formula  symmetry  theory  hole mass (in the ab plane) [m_e]  hole mass (along c) [m_e]
rhombohedral In1 O6 Sb1 Zn2  R3  DFT-r2SCAN  3.3  8.5